Calculated properties

## PdGeF8 (space group C2/c, no. 15)
PBE results
total spin moment per formula unit: 0.00 μB

## NbVPd6 (space group P-6m2)
r2SCAN results
remark: another spin order may be lower
total spin moment per formula unit: 1.94 μB

## Mn2Pd3Au6 (space group C2/m, no. 12)
WC results
remark: other calculations of this phase find no net moment
total spin moment per formula unit: 8.66 μB

## FeSi-type MnSi
LDA results
total spin moment per formula unit: 1.00 μB

## Na3ScBr6 (space group P21/c, no. 14)
r2SCAN+rVV10 results
total spin moment per formula unit: 0.00 μB

## Sr4TiN4 (space group P-1, no. 2)
r2SCAN+rVV10 results
total spin moment per formula unit: 0.00 μB

## Ti7W2C6Sb2 (space group C2/m, no. 12)
PBEsol results
total spin moment per formula unit: 0.00 μB

## Ba4C26F5 (space group P-6, no. 174)
r2SCAN results
total spin moment per formula unit: 0.00 μB

## IrCo (space group P-6m2, no. 187)
HISS results
total spin moment per formula unit: 2.85 μB

## V3SnO8 (space group P2, no. 3)
rMS-RPBEl results
total spin moment per formula unit: 3.0 μB

## ScMnGe (space group Pnma)
r2SCAN results
remark: not the ground state
total spin moment per formula unit: 3.57 μB

## YPtSbO6 (space group P-31c, no. 163)
r2SCAN results
total spin moment per formula unit: 0.00 μB

## rock salt YbS (space group Fm-3m, no. 225)
r2SCAN+rVV10 results
total spin moment per formula unit: 0.00 μB

## LuGe2 (space group Cmcm, no. 63)
r2SCAN results
total spin moment per formula unit: 0.00 μB

## Li3Ba2NbP4 (space group P-3m1, no. 164)
HSE06 results
total spin moment per formula unit: 0.00 μB

## Pt17Te31 (space group P3m1)
r2SCAN+rVV10 results
total spin moment per formula unit: 0.00 μB